Cs3Au3Bi2 (R-3m, rhombohedral)
functional: r²SCAN with spin-orbit coupling
r2SCAN Rashba fraction of the CBM spin texture: 0.00 %
r2SCAN VBM valley splitting: 0.000 meV